Simulation summary

## FeTa2S6 in P-31m
r²SCAN results
unit cell volume: 186.8 Å³
number of atoms in the cell: 9
volume per atom: 20.75 Å³